DFT results

1. GeMoO4 (space group Cmmm, No. 65): r²SCAN+U ΔE vs. competing phases 30 meV per atom